Simulation summary

crystal  symmetry  functional  result
orthorhombic Sn3GeSi2  C222, no. 21  DFT-r2SCAN  volume of the unit cell (Z = 4) 664.3 Å³; volume per atom 27.68 Å³
Hf6ZrTiN2  Fm-3m  AM05  cell volume V 698.8 Å³; number of atoms in the cell 40; volume per atom 17.47 Å³
tetragonal NbWSi4  P4/mmm, no. 123  MACE-MPA-0 (machine-learned potential)  unit cell volume 84.26 Å³; number of formula units Z 1
monoclinic W10O29  P2/m, no. 10  rev-vdW-DF2  volume of the unit cell 1091 Å³; number of atoms in the cell 78